DFT results

compound & space group & case & functional & remark & result \\
\hline
BaLu2O4 & Pnma & - & DFT-HSE06 & - & calculated minimum direct band gap 4.71 eV; mass density 8.78 g cm⁻³; energy relative to the most stable decomposition products 0 meV per atom \\
HoNbO4 & C2/c & - & DFT-r2SCAN & - & volume per atom 12.1 A^3/atom \\
Zn16GaZr18N36 & P3m1, #156 & - & DFT-r2SCAN & - & mass density 6.13 g cm⁻³; energy relative to the most stable decomposition products 47 meV per atom; cohesion energy 5.35 eV per atom; density of states at the Fermi level 0.14 per eV per atom \\
SrTaRuAs2 & I-4m2 & - & DFT-r2SCAN & - & ε″ (interband, 0.5 eV) 23; ε″ (interband, 0.75 eV) 17; ε″ (interband, 1 eV) 19; ε″ (interband, 1.25 eV) 21; ε″ (interband, 1.5 eV) 15; ε″ (interband, 2 eV) 9.9 \\
Ca2Au4ZnGa3 & P-4m2, #115 & - & DFT-r2SCAN & - & unscreened plasma energy of the conduction electrons 5.51 eV; minimum Drude plasma frequency over polarization directions 4.10 eV; lowest bulk plasmon energy 11.11 eV; plasmonic quality factor −ε_1/ε_2 at 633 nm 0.79; absorptance averaged over the solar spectrum in the opaque limit 27 %; daylight transmission at 10 nm thickness 30 % \\
CuSn2S4 & P4332 & - & r2SCAN+rVV10 & - & mean surface energy of the equilibrium morphology 0.24 J/m^2; surface area fraction of the dominant form on the equilibrium crystal shape 100 %; flatness of the Wulff polyhedron 1; crystal elongation from the Wulff construction 1; nanoparticle formation energy (size 5 nm) -0.408 eV per atom \\
Ag2GeSe2S & Cmc21, #36 & (110) facet, outermost layer SeS, subsurface Ge & r2SCAN+rVV10 & - & calculated electronic band gap of the surface 0.47 eV \\
TiRhPdGa & I-4m2, #119 & - & DFT-r2SCAN & - & occupation n_3d per Ti atom 2.8; normalized first moment of the occupied Ti 3d projected density of states about E_F -2.65 eV; occupation n_4d per Rh atom 8.3; normalized first moment of the occupied Rh 4d projected density of states about E_F -3.13 eV; occupation n_4d per Pd atom 9.2; normalized first moment of the occupied Pd 4d projected density of states about E_F -4.24 eV \\
Fe4IrAl5 & Pmmm & - & DFT-r2SCAN & - & DOS(E_F) (with SOC) 0.26 per eV per atom; cohesive energy per atom with spin-orbit coupling (SOC) 4.63 eV per atom \\
rock-salt PbTe & Fm-3m & - & the study of doping limits (r2SCAN, against HSE06's band edges) & - & n-type doping limit below the conduction band minimum 0.08 eV; p-type Fermi level limit above E_v -0.18 eV \\
Na3Tb2TmS6 & C2/m, #12 & - & DFT-HSE06 & 4f levels left out & calculated minimum direct band gap 3.59 eV \\
ZnHgSSe & P3m1 & -3% biaxial strain in the (10-10) plane & DFT-PBEsol & - & strain energy 13.48 meV per atom; ⟨σ_∥⟩ (tension positive) -2.849 GPa \\
ZnIn5S8 & F-43m, #216 & - & DFT-r2SCAN & - & E_form -0.74 eV per atom \\
Ti3Pt4Bi4 & I-42m, #121 & - & DFT-r2SCAN & - & E_form -0.60 eV per atom \\
CdSiSb2 & I-42d, #122 & Pm incorporated on the Cd sublattice (Pm_{Cd}) & r2SCAN+rVV10 with HSE06 band edges & further charges may be stable & ZPL energy for hole capture by the -1 charge state 0.76 eV; d_FC (hole capture, initial charge state -1) 0.21 eV; mean phonon energy E_ph for capture of a hole by the -1 charge state 18 meV; lower-bound Huang-Rhys factor for capture of a hole by the defect with charge -1 11.6; classical nonradiative hole-trapping barrier (defect charge -1 before capture) 0.35 eV; emission maximum assuming radiative hole capture by a center of charge -1 0.54 eV \\
La8Zn2Al & C2/m, #12 & - & DFT-r2SCAN & - & average Bader volume of La 30.5 Å3; average Bader volume of Zn 30.8 Å3; average Bader volume of Al 37.1 Å3 \\